| crystal | symmetry | functional | enthalpy of mixing ΔH$_{mix}$ from the R3m end members HfSHBr and HfTeHBr [meV/atom] |
|---|---|---|---|
| Hf$_2$TeSH$_2$Br$_2$ | Pm, monoclinic | PET-OMat-S+D3(BJ) (machine-learned potential) | 4.550 |